Simulation summary

DFT (r2SCAN) predicts that Ga1 Re1 Si1 (P4/nmm, #129) has an electron band mass of 0.52 m₀. DFT (r2SCAN) predicts that Cr1 Se6 Tb3 (Pnnm, #58) has an electron band mass of 0.42 m₀. DFT (PBEsol) predicts that K1 Rh1 Se2 (P-3m1, #164) has an electron band mass of 0.33 m₀. r2SCAN+rVV10 predicts that Bi2 Hg1 K4 (R-3m, #166) has an electron band mass of 0.22 m₀. optPBE-vdW predicts that Al2 Cd1 In2 O8 Zn1 (Cm, #8) has an electron band mass of 0.23 m₀. DFT (r2SCAN) gives Mg6 O8 Sn1 (Fm-3m, #225) (+0.75% biaxial strain parallel to (001)) an electron band mass of 0.36 m₀. PBEsol+D3(BJ) predicts that Au1 Cs1 Se2 Te1 (C2/c, #15) (remark: doubtful: the gap is so narrow that the bands may be inverted) has an electron band mass of 0.15 m₀. DFT-LDA gives Ga2 In3 P5 (I-4m2, #119) an electron band mass of 0.06 m₀.